Fe8Ti3O18 (space group C2/m) | LDA+U | spin-spiral wavenumber q (generalised Bloch theorem): 305 ° per nm